SmPtGa [Pnma] | isotropic Eliashberg theory in r2SCAN | isotropic Eliashberg Tc (r2SCAN) 1.3 K
palladium ditelluride (PdTe2) [Pa-3] | isotropic Eliashberg theory in r2SCAN | isotropic Eliashberg Tc (r2SCAN) 4.8 K [lab value: PdTe2 (C6, P-3m1): superconducting temperature 1.69 K]